| Crystal | Space group | Case | Method | Remark | Surface energy [J/m²] |
|---|---|---|---|---|---|
| Ti2MoFe4Sn | P4/mmm | (112) surface | r2SCAN | - | 2.03 |
| monoclinic Ba2AuTaO6 | P2_1/m | (12-1) facet | r2SCAN | - | 0.98 |
| CaFe4O6 | Cmcm | (130) surface, ending in half a plane of CaO over O | r²SCAN+U | - | 0.88 |
| hexagonal InHf3N2 | P6_3/mmc | (20-23) facet | r2SCAN | - | 1.78 |
| rhombohedral tin monoselenide | R3m | (11-20) facet | r2SCAN | - | 0.25 |
| rhombohedral CaAl2As2O7 | R32 | (10-11) facet, top layer half a plane of Ca, then O | r2SCAN | - | 0.96 |
| tetragonal ScSbO4 | I4_1md | (110) facet | r2SCAN | - | 1.30 |
| monoclinic Y8FeGa2 | C2/m | (110) facet, 14.3 Å film | LDA | doubtful: it includes the strain energy of another functional's geometry | 1.17 |
| triclinic KNaSb2Se2S2 | P1 | (100) facet | r²SCAN+rVV10 | may be polar | 0.26 |
| tetragonal V2Fe4BeSi | P4/mmm | (113) facet, no spin | PBEsol | - | 3.55 |
| trigonal Nb10Ge7 | P-31m | (10-11) facet, 8.4 Å film | HSE06 | doubtful: it includes the strain energy of another functional's geometry | 1.98 |
| hexagonal lithium chloride | P6_3mc | (21-30) facet | r2SCAN | - | 0.27 |
| trigonal discandium carbide | P-3m1 | (10-13) facet | r²SCAN+rVV10 | - | 1.80 |
| triclinic SrCaAl2Si2N6 | P1 | (010) facet | r2SCAN | - | 1.47 |
| Pd2HfIn | Fm-3m | (110) surface, ending in Pd2HfIn over Pd2HfIn | r2SCAN | - | 1.47 |
| Mg4CdTe5 | P3m1 | (01-11) surface | r2SCAN | perhaps lowered by a distortion | 0.40 |
| Y2Rh3Ge | R-3m | (01-12) surface, ending in half a plane of RhGe over Y | r2SCAN | - | 1.56 |
| Ti10Si3As3 | P-62m | (11-22) surface | r2SCAN | - | 1.85 |
| LaSiTe3 | P21/c | (011) surface | r²SCAN+rVV10 | - | 0.43 |
| Y2GeO5 | C2/c | (11-1) surface | r2SCAN | - | 1.19 |
| ZnAl2GeN4 | I-42m | (101) surface, ending in half a plane of Zn over N | r2SCAN | - | 2.93 |
| ScAlO3 | P63cm | (10-10) surface | r2SCAN | - | 1.46 |
| GeSi3C4 | P-4m2 | (100) surface | r2SCAN | - | 3.06 |
| orthorhombic MoNiBi4 | P2_12_12 | (101) facet | r²SCAN+rVV10 | - | 0.59 |